DFT results

## L12 VCo₃
GGA-PBEsol results
cell volume V (Z = 1): 41.56 Å³

## IrVO₄ (No. 109)
r²SCAN results
cell volume V (24 atoms): 246.5 Å³

## delafossite CuGaO2 (R-3m)
GGA-PBEsol results
cell volume V (hexagonal axes, 12 atoms): 130.6 Å³
volume per atom: 10.88 Å³

## K₃Sm₂ErO₆ (No. 12)
r²SCAN results
cell volume V (Z = 2): 397.4 Å³

## CrHF₂ (No. 15)
r2SCAN+U results
cell volume V (Z = 4): 176.3 Å³

## NiAs-type aluminium arsenide (No. 194)
PBEsol+D3(BJ) results
cell volume V: 69.85 Å³
number of atoms in the cell: 4

## WC-type zirconium monosulfide
GFN1-xTB (tight binding) results
cell volume V: 39.77 Å³
number of formula units Z: 1
volume per atom: 19.88 Å³

## Zn₆TeSe₅ (No. 155)
MACE-MPA-0 (machine-learned potential) results
cell volume V (hexagonal axes, Z = 3): 729.4 Å³

## Sn₂Ge₄TeSe₅ (No. 1)
LDA results
cell volume V: 285.5 Å³
number of formula units Z: 1

## Co₇Al (No. 225)
r²SCAN results
cell volume V (32 atoms): 355.3 Å³

## C₅H₆AgNO₃ (No. 14)
r2SCAN+rVV10 results
cell volume V (64 atoms): 583.0 Å³

## Cr4FeIr4 (Imm2)
HSE06 results
cell volume V (18 atoms): 225.1 Å³